B8 BeTe was studied in DFT-PBEsol, where its cell volume (4 atoms) equals 74.81 Å³.
Within rev-vdW-DF2, Sb2AsI9Br6Cl18 (P-1) is found to have a volume of the conventional unit cell (Z = 1) of 1169 Å³ and a volume per atom of 32.46 Å³.
Within DFT-PBEsol, YZn (R-3m) is found to have a cell volume (hexagonal axes, Z = 3) of 144.7 Å³.
Within DFT-PBE, In2PAs (#115) is found to have a cell volume V of 111.8 Å³, a number of formula units Z of 1 and a volume per atom of 27.96 Å³.
Within DFT-r2SCAN, La2Fe8Ni9 (#166) is found to have a unit cell volume (hexagonal axes) of 780.9 Å³, a number of formula units Z of 3 and a volume per atom of 13.70 Å³.
NbS5 (#63) was studied in r2SCAN+rVV10, where its cell volume V (Z = 4) equals 507.1 Å³.
Hf2O (P42/mnm) was studied in DFT-r2SCAN, where its unit cell volume (Z = 2) equals 92.50 Å³.
Ni2CuPb (I4/mmm) was studied in PET-OMat-S (machine-learned potential), where its unit cell volume equals 113.2 Å³ and its number of atoms in the cell equals 8.
Within r2SCAN+D3(BJ), SICl (#1) is found to have a unit-cell volume of 207.8 Å³ and a number of formula units Z of 2.
Within MACE-MPA-0 (machine-learned potential), LiNbO2 (#160) is found to have a unit cell volume (hexagonal axes) of 122.0 Å³ and a number of formula units Z of 3.
CdZn2Te3 (#9) was studied in HSE06+D3, where its volume of the conventional unit cell (Z = 4) equals 704.2 Å³.
Within DFT-PBEsol, Na2MoOF5 (#107) is found to have a volume of the conventional unit cell (Z = 2) of 295.3 Å³.
Within DFT-PBEsol, RuRh3Sn8 (#89) is found to have a volume of the unit cell of 231.8 Å³ and a number of atoms in the cell of 12.
Within DFT-r2SCAN, Ba3HfSn2O9 (#164) is found to have a volume of the unit cell (15 atoms) of 213.7 Å³.
Within PET-MAD-S 1.6 (machine-learned potential), CuInO2 (R3m) is found to have a cell volume V (hexagonal axes) of 162.3 Å³ and a number of formula units Z of 3.
SrAuAs (#194) was studied in DFT-r2SCAN, where its unit cell volume equals 148.7 Å³ and its number of formula units Z equals 2.
Within PET-OMat-S (machine-learned potential), TaRe2Ga (P4/mmm) is found to have a unit cell volume (Z = 1) of 62.41 Å³.
Within DFT-r2SCAN, ZrSiGe2 (#115) is found to have a unit cell volume of 400.4 Å³, a number of atoms in the cell of 16 and a volume per atom of 25.02 Å³.
Within optPBE-vdW, MoPt2Se5Te (#8) is found to have a cell volume (18 atoms) of 438.6 Å³ and a volume per atom of 24.36 Å³.
B33 ZrCo was studied in DFT-r2SCAN, where its volume of the conventional unit cell (8 atoms) equals 131.2 Å³.
Within MACE-MPA-0 (machine-learned potential), TaNiH (#38) is found to have a volume of the unit cell of 61.48 Å³ and a number of atoms in the cell of 6.
C26H48Cl2P2Pd (P1) was studied in r2SCAN+rVV10, where its cell volume equals 665.2 Å³ and its number of atoms in the cell equals 79.
Within MACE-MPA-0 (machine-learned potential), CdHgTe2 (#8) is found to have a conventional cell volume of 885.6 Å³ and a number of formula units Z of 6.
Within r2SCAN+D3(BJ), UNBr (#129) is found to have a conventional cell volume (6 atoms) of 125.5 Å³.
Sb2GaP3 (#146) was studied in DFT-HSE06, where its cell volume V (hexagonal axes, Z = 6) equals 905.4 Å³ and its volume per atom equals 25.15 Å³.
Within DFT-HSE06, In3Al2GaSb6 (#157) is found to have a unit-cell volume of 384.5 Å³, a number of formula units Z of 1 and a volume per atom of 32.04 Å³.
Nb3MoRu2 (P4/mmm) was studied in r2SCAN+rVV10, where its unit cell volume equals 95.98 Å³ and its number of atoms in the cell equals 6.
Within DFT-PBEsol, Ag4Mg5Tl (#123) is found to have a cell volume of 188.8 Å³ and a number of formula units Z of 1.
ScIn2GaAl3N7 (#8) was studied in MACE-MPA-0 (machine-learned potential), where its volume of the unit cell equals 354.3 Å³ and its number of formula units Z equals 2.
Within DFT-r2SCAN, TiWN2 (#123) is found to have a conventional cell volume (Z = 1) of 39.16 Å³ and a volume per atom of 9.790 Å³.
Within SevenNet-l3i5 (machine-learned potential), Ni7Ru (#229) is found to have a unit cell volume of 178.9 Å³ and a number of atoms in the cell of 16.
Within HSE06+D3, Cd5(SH)S4Br (#31) is found to have a cell volume V (Z = 2) of 550.3 Å³.